With r2SCAN+rVV10, we obtain for C8H12CdN8O4 in P21/c a B/G of 2.40, a longitudinal sound velocity of 4.26 km/s, a shear sound velocity of 2.21 km/s, a Debye-averaged speed of sound of 2.47 km/s, a characteristic Debye temperature Θ of 347 K and a minimum lattice thermal conductivity κ_min of 1.1 W m-1 K-1. With r2SCAN, we obtain for a defect pair of hydrogen at an interstitial site and a substitutional lanthanum impurity at the calcium site (Hᵢ–La_Ca) in fluorite CaF₂ a metastable (0/+) charge transition level above the VBM of 3.69 eV. Calculations on PbC₄NH₅S₂ in No. 2 with r2SCAN yield an α_e of 3.57, an electron-polaron binding energy E_b of 75 meV, a valence-band Fröhlich constant of 2.69, a binding energy E_pol of a hole polaron of 55 meV, a polaron effective mass m_p* (holes) of 1.6 m_e and a ⟨ħω_LO⟩ of 20 meV. With r2SCAN+rVV10 with HSE06 band edges, we obtain for the rutile-type ruthenium dioxide (100)/rhombohedral barium titanate (112̄0) interface (remark: this method failed a lab check: a barrier's change between two metals on one substrate) an E_c − E_F at the interface of 1.37 eV and an E_F − E_v at the interface of 2.30 eV. Calculations on the cesium lithium magnesium oxide CsLiMgO₂ in No. 12 with r2SCAN yield a V/N of 15.3 Å^3/atom. With r2SCAN with HSE06 band edges, we obtain for zirconia with a crystalline Cu₃Al overlayer (remark: a learned potential made the glass; doubtful) an E_F − E_v at the interface of 4.00 eV. With HSE06, we obtain for a statistically disordered mixed crystal of Zn₀.₆₂₅Mg₀.₃₇₅GeP₂ in No. 122 a theoretical electronic band gap of 2.01 eV. Calculations on holes in D023 HfAl3 in I4/mmm with r2SCAN with spin–orbit coupling (remark: The undoped crystal's own electrons and holes change the coefficient by 10 μV/K or more up to 10²¹ per cm³ at 300 K, up to 10²¹ at 600 K and up to 10²¹ at 900 K, and the second set's often at heavier doping and lower temperature too. Those values, of which some even have their sign reversed, hang on the overlap, and on giving electrons and holes the same relaxation time) yield a Seebeck coefficient S at T = 900 K and doping concentration 1e+21 cm⁻³ of -3 uV/K. Calculations on the copper zinc aluminum sulfide CuZn₂AlS₄ in No. 121 with r2SCAN yield an E_f of -0.98 eV/atom. With r2SCAN, we obtain for La₆O₁₂Sb₄Se₃ in No. 227 an rms vibrational amplitude of lanthanum along a single axis at T = 0 K of 0.034 Å, an rms vibrational amplitude of antimony along a single axis at T = 0 K of 0.035 Å, an rms vibrational amplitude of oxygen along a single axis at T = 0 K of 0.057 Å and an rms vibrational amplitude of selenium along a single axis at T = 0 K of 0.058 Å. Calculations on Ca2Ru2Ge2C in C2/m with r2SCAN yield an unscreened free-carrier plasma energy ħω_p of 3.50 eV, a minimum Drude plasma frequency over polarization directions of 1.94 eV, a lowest plasmon frequency of 13.19 eV, a solar absorptance of an opaque sample of 52 %, a luminous transmittance of a 10 nm thick film of 30 % and a hyperbolic window width of 0.00 eV. With r2SCANh, we obtain for Li5GeS2 in P-3m1 a magnetization M of 0.00 μB per atom. With r2SCAN, we obtain for the Ti-Pd-Pt compound Ti₅PdPt₄ in No. 123 a magnetization M of 0.00 μB per atom. With HSE06, with r2SCAN's spin-orbit correction, we obtain for the zirconium tungsten oxide ZrW₂O₈ in No. 15 (wavelength: 193, thickness: 1200, diameter: 40, bias: 3, gap: HSE06, bands: semilocal) a theoretical photodiode band gap of 5.06 eV. With HSE06 with spin–orbit coupling, we obtain for OsSbTe in No. 14 an intrinsic carrier concentration n_i at T = 900 K of 8.3e+16 cm⁻³. Calculations on the sodium scandium uranium nitride Na₃ScU₂N₆ in No. 12 with r2SCAN yield a per-atom electron population of the occupied Sc(3d) states of 1.4, an occupied Sc 3d band centre relative to the VBM of -2.05 eV, a per-atom electron population of the occupied U(6d) states of 2.0, an occupied U 6d band centre relative to the VBM of -2.97 eV, a per-atom electron population of the occupied U(5f) states of 2.6 and an occupied U 5f band centre relative to the VBM of -1.46 eV.